| compound | space group | system | functional | remark | result |
|---|---|---|---|---|---|
| Pu$_{3}$PaTl$_{3}$S$_{8}$ | No. 166 | - | r²SCAN+rVV10 | - | splitting between the top valence band and the next same-spin band 0.55 eV |
| Au$_{2}$Pd$_{8}$As | No. 123 | - | DFT-r2SCAN | - | bare Drude plasma energy 3.84 eV; minimum unscreened plasma energy over polarizations 3.50 eV; plasmonic quality factor −ε$_{1}$/ε$_{2}$ at 633 nm 0.34; total solar absorptance of an opaque surface 34 %; luminous transmittance of a 10 nm thick film 25 %; energy width ΔE of the hyperbolic window 0.00 eV |
| Ru$_{5}$Zr$_{4}$Ca | No. 123 | - | DFT-r2SCAN | - | real relative permittivity (n² − k²) at 633 nm 1.0; Im(ε) at 633 nm 18 |
| Ni$_{4}$Co$_{2}$FeMn$_{5}$ | No. 123 | - | DFT-r2SCAN | - | bulk modulus B$_{0}$ 164 GPa |
| GdLi$_{3}$Sb$_{2}$ | No. 164 | recoil-free γ-ray resonance absorption by gadolinium-155 | DFT-r2SCAN | - | Gd isomer shift relative to the SmPd$_{3}$ source 0.58 mm/s; nuclear quadrupole coupling constant of gadolinium -0.95 mm/s; electric field gradient V$_{zz}$ at Gd -2.16 ×10²¹ V/m²; electric field gradient asymmetry η at the gadolinium nucleus 0.03 |
| NbRu(101) on an AgInTe$_{2}$(110) substrate | - | - | r²SCAN+rVV10 | this method failed a lab check: work of separation | work of separation W$_{sep}$ 2.20 J/m^2 |
| CdMgS$_{2}$ | No. 33 | - | r²SCAN+rVV10 | - | theoretical band-gap energy 2.79 eV |
| Rh(001) on LiF(110) | - | - | r²SCAN+rVV10 | this method failed a lab check: a work of adhesion's change between two substrates | work of separation W$_{sep}$ 0.72 J/m^2; interfacial work of adhesion (bounded above by 2γ of the metal) 0.72 J/m^2; Young–Dupré contact angle 140 degrees |